Computed values

Q: What does LDA give for Cd2Al (Immm)?
A: The cell volume V is 114.8 Å³, the number of formula units Z is 2 and the volume per atom is 19.13 Å³.

Q: What does MACE-MPA-0 (machine-learned potential) give for technetium palladium oxide (TcPdO4) (P2_1/c, #14)?
A: The unit cell volume is 137.6 Å³ and the number of atoms in the cell is 12.

Task: estimate the MACE-MPA-0 (machine-learned potential) result for zirconium sulfide (ZrS2) (I4_1/amd, #141).
Answer: unit cell volume (12 atoms) 287.8 Å³

Q: What does PET-MAD-S 1.6 (machine-learned potential) give for LuAlC (P21/m)?
A: The volume of the unit cell is 91.12 Å³ and the number of atoms in the cell is 6.

Q: What does PET-OMAD-S+D3(BJ) (machine-learned potential) give for anatase TiO2 (I4_1/amd, #141)?
A: The unit cell volume is 133.5 Å³, the number of formula units Z is 4 and the volume per atom is 11.12 Å³.

Task: estimate the PET-OMAD-S (machine-learned potential) result for Te (Pm-3m).
Answer: unit cell volume 31.12 Å³, number of atoms in the cell 1 and volume per atom 31.12 Å³

Q: What does r2SCAN give for SrTm2O4 (Pnma)?
A: The unit cell volume (28 atoms) is 391.4 Å³ and the volume per atom is 13.98 Å³.

Q: What does BEEF-vdW give for nickel indium silicide (Ni12InSi3) (P4/mmm, #123)?
A: The conventional cell volume (Z = 1) is 183.6 Å³.

Q: What does PBEsol give for HfZrSnSiO8 (Pmmm)?
A: The unit-cell volume is 136.8 Å³ and the number of formula units Z is 1.

Task: estimate the PET-OMat-S (machine-learned potential) result for Ga7NAs6 (R3).
Answer: cell volume V (hexagonal axes, Z = 3) 904.6 Å³ and volume per atom 21.54 Å³

Task: estimate the AM05 result for cesium thulium cadmium telluride (CsTmCdTe3) (Cmcm, #63).
Answer: unit cell volume 887.8 Å³, number of atoms in the cell 24 and volume per atom 36.99 Å³

Task: estimate the r2SCAN result for indium aluminum nitride (In5AlN6) (P3m1, #156).
Answer: volume of the conventional unit cell 177.1 Å³, number of atoms in the cell 12 and volume per atom 14.76 Å³

Task: estimate the PBE result for 2H-ZnSe.
Answer: unit-cell volume (Z = 2) 94.63 Å³

Task: estimate the r2SCAN result for Hf3Si2As4 (Pmmn).
Answer: cell volume V 322.6 Å³ and number of atoms in the cell 18

Task: estimate the r2SCAN result for scandium oxide (Sc4O) (Cmce, #64).
Answer: unit cell volume 387.0 Å³ and number of atoms in the cell 20

Task: estimate the r2SCAN result for rubidium lead fluoride (RbPbF3) (R-3, #148).
Answer: unit cell volume (hexagonal axes) 633.0 Å³ and number of formula units Z 6